{"compound": "KLi2Np3S8 (potassium lithium neptunium sulfide)", "space_group": "R3m", "method": "r2SCAN+rVV10", "net spin moment μ_S from a spin-orbit calculation [μB per formula unit]": 7.62}
{"compound": "CdNiGa4O8 (cadmium nickel gallium oxide)", "space_group": "R3m", "method": "r2SCAN+U", "in-plane (ab) hole effective mass [m_0]": 5.7}
{"compound": "C16H12K2N4O22U", "space_group": "P-1", "method": "r2SCAN+U", "K_0 [GPa]": 18}
{"compound": "NdCo2Al8", "space_group": "Pbam", "method": "r2SCAN meta-GGA", "Nd 5d projected DOS at the Fermi level (states/eV per Nd atom)": 0.61, "Co 3d projected DOS at the Fermi level (states/eV per Co atom)": 0.64, "Al 3p projected DOS at the Fermi level (states/eV per Al atom)": 0.19}